Calculated properties

B4C (Cm), P on C's site, site 2a at 0.2 0 0.99 by r2SCAN with HSE06 band edges => 300 K emission peak width (FWHM) for capture of a VBM hole by the -1 charge state 0.58 eV
As2 K4 Zn1 (R$\bar{3}$m, rhombohedral), antisite Zn on the As sublattice by r2SCAN+rVV10 with HSE06 band edges => luminescence band width at 300 K for capture of an electron by the defect with charge +1 0.31 eV
marcasite-type FeSe2 (Pnnm), F on Se's site by r2SCAN with HSE06 band edges => 300 K emission peak width (FWHM) for capture of a VBM hole by the -1 charge state 0.25 eV
hexagonal Li$_{2}$O$_{2}$, F substituting for O by r2SCAN with HSE06 band edges (remark: further charges may be stable) => luminescence band width at 300 K for capture of an electron by the defect with charge 0 0.81 eV
Mg1 Se3 Zn2 (Cc, monoclinic), F substituting for Se, 4a (0.37, 0.41, 0.12) by r2SCAN with HSE06 band edges => 300 K emission peak width (FWHM) for capture of a VBM hole by the -1 charge state 0.48 eV
yttrium aluminum garnet (Y$_{3}$Al$_{5}$O$_{12}$), Ti substituting for Y by r2SCAN with HSE06 band edges => 300 K emission peak width (FWHM) for capture of a VBM hole by the 0 charge state 0.63 eV
Cu1 O1 Se1 Y1 (P4/nmm, tetragonal), Mg substituting for Cu by r2SCAN with HSE06 band edges (remark: further charges may be stable) => 300 K emission peak width (FWHM) for capture of a VBM hole by the -1 charge state 0.39 eV
melilite-type Sr$_{2}$MgGe$_{2}$O$_{7}$, N substituting for O, 2c (0, 0.5, 0.82) by r2SCAN with HSE06 band edges => luminescence band width at 300 K for capture of an electron by the defect with charge 0 0.68 eV
BaDy2PdO5 (P4/mbm), K on Ba's site by r2SCAN with HSE06 band edges (remark: further charges may be stable) => luminescence band width at 300 K for capture of an electron by the defect with charge 0 0.53 eV
BaMo4O8(PO4)2 (I-42m), C on O's site, site 8i at 0.13 0.13 0.59 by r2SCAN with HSE06 band edges (remark: further charges may be stable) => 300 K emission peak width (FWHM) for capture of a VBM hole by the -1 charge state 0.65 eV
O5 Si1 Sr1 Ti1 (C2/c, monoclinic), Nb substituting for Ti by r2SCAN with HSE06 band edges (remark: further charges may be stable) => 300 K emission peak width (FWHM) for capture of a VBM hole by the 0 charge state 0.71 eV
K2CdO2 (Pbcn), K on Cd's site by r2SCAN with HSE06 band edges (remark: further charges may be stable) => luminescence band width at 300 K for capture of an electron by the defect with charge 0 0.48 eV